Computed values

half-Heusler TmPtSb, tellurium on the antimony site by DD-RSH-CAM (remark: further charges may be stable; 4f levels left out) → (0/+1) defect level above the top of the valence band 0.62 eV, (0/+1) defect level below the bottom of the conduction band 0.00 eV
Y₃ONS₂ (space group C2/m), carbon on the oxygen site by DD-RSH-CAM (remark: further charges may be stable) → (+3/+4) defect level above the top of the valence band 1.59 eV, (+3/+4) defect level below the bottom of the conduction band 2.22 eV, (-1/+3) defect level above the top of the valence band 2.53 eV, (-1/+3) defect level below the bottom of the conduction band 1.28 eV, (-2/-1) defect level above the top of the valence band 3.10 eV, (-2/-1) defect level below the bottom of the conduction band 0.70 eV
Cd₄ZnS₅ (space group R3m), nitrogen on the sulfur site, Wyckoff site 3a, x = 0, y = 0, z = 0.65 by r2SCAN with HSE06 band edges → (-1/0) defect level above the top of the valence band 0.73 eV, (-1/0) defect level below the bottom of the conduction band 1.47 eV
Li₂CaGeO₄ (space group I4̄2m), missing lithium atom by DD-RSH-CAM (remark: further charges may be stable) → (-1/0) defect level above the top of the valence band 2.38 eV, (-1/0) defect level below the bottom of the conduction band 5.81 eV
Pd(IO₃)₂ (space group Pbca), missing oxygen atom, Wyckoff site 8c, atomic coordinates 0.18, -0.01, 0.45 by DFT-HSE06 → (-1/0) defect level above the top of the valence band 2.02 eV, (-1/0) defect level below the bottom of the conduction band 0.83 eV
4H-SiC, missing silicon atom neighboring phosphorus on the silicon site by DFT-HSE06 (remark: P_Si–v_Si(+1) can rearrange into a lower defect; P_Si–v_Si can rearrange into a lower defect) → (0/+1) defect level above the top of the valence band 0.82 eV, (0/+1) defect level below the bottom of the conduction band 2.32 eV
xenotime-type HoAsO₄, oxygen interstitial by DFT-HSE06 (remark: 4f levels left out) → (+1/+2) defect level above the top of the valence band 0.43 eV, (+1/+2) defect level below the bottom of the conduction band 5.64 eV, (0/+1) defect level above the top of the valence band 1.38 eV, (0/+1) defect level below the bottom of the conduction band 4.69 eV, (-1/0) defect level above the top of the valence band 3.32 eV, (-1/0) defect level below the bottom of the conduction band 2.76 eV
TlCuThSe₃ (space group Cmcm), lead on the thallium site by DFT-HSE06 → (0/+1) defect level above the top of the valence band 1.85 eV, (0/+1) defect level below the bottom of the conduction band 0.41 eV, (-1/0) defect level above the top of the valence band 2.00 eV, (-1/0) defect level below the bottom of the conduction band 0.26 eV
La₃AgO₆ (space group P2/m), fluorine on the oxygen site, Wyckoff position 2l (0.5, 0.25, 0.5) by DFT-HSE06 (remark: further charges may be stable) → (0/+1) defect level above the top of the valence band 1.97 eV, (0/+1) defect level below the bottom of the conduction band 0.49 eV
amorphous La2Si2O7, Ba on La's site, mean over sites by DFT-r2SCAN (remark: the same calculation in HSE06 failed its lab check; a learned potential made the glass) → (-1/0) defect level above the top of the valence band 0.49 eV
corundum-type In₂O₃, zinc on the indium site by DFT-HSE06 → (0/+1) defect level above the top of the valence band 0.44 eV, (0/+1) defect level below the bottom of the conduction band 2.30 eV, (-1/0) defect level above the top of the valence band 0.66 eV, (-1/0) defect level below the bottom of the conduction band 2.08 eV
orthorhombic Ba₂SiO₄ (space group Pnma), potassium on the barium site, Wyckoff site 4c, atomic coordinates 0.34, 0.25, 0.92 by r2SCAN with HSE06 band edges (remark: further charges may be stable) → (-1/0) defect level above the top of the valence band 1.12 eV, (-1/0) defect level below the bottom of the conduction band 5.30 eV
Mg2Cd2TeSe3 (space group C2), Se vacancy, site 4c at 0.25 0.24 0.26 by DFT-HSE06 (remark: further charges may be stable) → (0/+2) defect level above the top of the valence band 1.42 eV, (0/+2) defect level below the bottom of the conduction band 0.96 eV
zircon-type ZrSiO₄, silicon interstitial by DFT-HSE06 → (+2/+4) defect level above the top of the valence band 4.15 eV, (+2/+4) defect level below the bottom of the conduction band 2.29 eV, (0/+2) defect level above the top of the valence band 4.72 eV, (0/+2) defect level below the bottom of the conduction band 1.72 eV, (-2/0) defect level above the top of the valence band 5.35 eV, (-2/0) defect level below the bottom of the conduction band 1.09 eV
CsNaTe (space group P4/nmm), cesium interstitial by DFT-HSE06 → (0/+1) defect level above the top of the valence band 2.84 eV, (0/+1) defect level below the bottom of the conduction band 0.06 eV
Ca₂GeSiN₄ (space group I4̄), lithium on the calcium site, Wyckoff site 2a, x = 0, y = 0, z = 0 by DD-RSH-CAM (remark: further charges may be stable) → (0/+1) defect level above the top of the valence band 0.68 eV, (0/+1) defect level below the bottom of the conduction band 4.88 eV, (-1/0) defect level above the top of the valence band 0.84 eV, (-1/0) defect level below the bottom of the conduction band 4.71 eV
LaLuO₃ (space group Pnma), lutetium interstitial by DFT-HSE06 → (-1/0) defect level above the top of the valence band 5.16 eV, (-1/0) defect level below the bottom of the conduction band 1.21 eV
MgGeTe2 (space group R-3m), interstitial Ge by DFT-HSE06 (remark: further charges may be stable) → (+1/+2) defect level above the top of the valence band 0.63 eV, (+1/+2) defect level below the bottom of the conduction band 0.00 eV, (0/+1) defect level above the top of the valence band 0.63 eV, (0/+1) defect level below the bottom of the conduction band 0.00 eV
Zn₂Ge₂AsP₃ (space group C2), missing phosphorus atom, at (0, 0.76, 0.5) on the 2b Wyckoff position by DFT-HSE06 → (0/+1) defect level above the top of the valence band 0.46 eV, (0/+1) defect level below the bottom of the conduction band 1.34 eV, (-1/0) defect level above the top of the valence band 0.71 eV, (-1/0) defect level below the bottom of the conduction band 1.09 eV
Ge3SiO8 (space group P3221), F on O's site, site 6c at 0.19 0.55 0.92 by DFT-HSE06 → (-1/+1) defect level above the top of the valence band 4.07 eV, (-1/+1) defect level below the bottom of the conduction band 1.87 eV
Li₃SbO₄ (space group P2/c), tungsten on the antimony site by r2SCAN with HSE06 band edges → (-1/0) defect level above the top of the valence band 4.60 eV
Ba₄Hf₃O₁₀ (space group I4/mmm), missing oxygen atom, site multiplicity 4, Wyckoff letter e, coordinates 0 0 0.07 by DFT-HSE06 (remark: further charges may be stable) → (+1/+2) defect level above the top of the valence band 3.35 eV, (+1/+2) defect level below the bottom of the conduction band 1.84 eV, (0/+1) defect level above the top of the valence band 4.28 eV, (0/+1) defect level below the bottom of the conduction band 0.91 eV
anatase TiO2 (space group I41/amd), Al on Ti's site by DFT-HSE06 → (+2/+3) defect level above the top of the valence band 0.83 eV, (+2/+3) defect level below the bottom of the conduction band 2.84 eV
ThNBr (space group P4/nmm), manganese on the thorium site by r2SCAN+rVV10 with HSE06 band edges (remark: further charges may be stable) → (-2/-1) defect level above the top of the valence band 2.84 eV, (-2/-1) defect level below the bottom of the conduction band 0.79 eV
BiCdS₂Br (space group C2/m), terbium on the cadmium site, Wyckoff site 2c, atomic coordinates 0, 0, 0.5 by DFT-HSE06 (remark: further charges may be stable; 4f levels left out) → (0/+1) defect level above the top of the valence band 2.58 eV, (0/+1) defect level below the bottom of the conduction band 0.00 eV
CaY₂ZrO₆ (space group R3), lithium on the calcium site by DFT-HSE06 → (-1/+1) defect level above the top of the valence band 0.95 eV, (-1/+1) defect level below the bottom of the conduction band 5.28 eV
a-Hf₀.₁₆₆₇Si₀.₁₆₆₇O₀.₆₆₆₇, indium on the silicon site, site-averaged by DFT-r2SCAN (remark: the same calculation in HSE06 failed its lab check; a learned potential made the glass) → (-1/0) defect level above the top of the valence band 0.56 eV, (-2/-1) defect level above the top of the valence band 3.86 eV, (-3/-2) defect level above the top of the valence band 3.60 eV, (-3/-1) defect level above the top of the valence band 3.73 eV
Zn₂GaO₂N (space group Cmc2₁), missing oxygen atom by DD-RSH-CAM (remark: further charges may be stable) → (0/+2) defect level above the top of the valence band 2.16 eV, (0/+2) defect level below the bottom of the conduction band 1.37 eV
Mg3CdTe4 (space group P-4m2), Te vacancy, site 2g at 0 0.5 0.63 by r2SCAN+rVV10 with HSE06 band edges → (0/+2) defect level above the top of the valence band 1.11 eV, (0/+2) defect level below the bottom of the conduction band 1.66 eV, (-1/0) defect level above the top of the valence band 2.48 eV, (-1/0) defect level below the bottom of the conduction band 0.30 eV, (-2/-1) defect level above the top of the valence band 2.75 eV, (-2/-1) defect level below the bottom of the conduction band 0.02 eV
zircon-type ScVO₄, hydrogen interstitial by DD-RSH-CAM (remark: further charges may be stable) → (0/+1) defect level above the top of the valence band 3.08 eV
HfZrO₄ (space group Pc), lanthanum on the zirconium site neighboring lanthanum on the hafnium site, ordered alloy phase by DFT-HSE06 → (-2/0) defect level above the top of the valence band 1.16 eV, (-2/0) defect level below the bottom of the conduction band 4.42 eV
CdIn₄As₄S (space group R3m), tin on the indium site, Wyckoff site 3a, x = 0, y = 0, z = 0.6 by DD-RSH-CAM → (0/+1) defect level above the top of the valence band 0.56 eV, (0/+1) defect level below the bottom of the conduction band 0.00 eV